Calculated properties

YO (yttrium monoxide) (Fddd) was studied in r²SCAN, where its plasmonic quality factor −ε$_1$/ε$_2$ at 633 nm equals 0.27, its solar absorptance at zero transmittance equals 60 %, its luminous transmittance T$_{lum}$ for a 10 nm thin film equals 68 %, its spectral extent of optical hyperbolicity equals 0.00 eV and its average interband contribution to Im(ε) in the 800–2500 nm range equals 17.